Calculated properties

Task: estimate the r2SCAN+U+rVV10 result for trigonal Cs3RbMn2Br8 (space group P-3m1).
Answer: valence-band separation E_v1 − E_v2 within the VBM spin channel 0.00 eV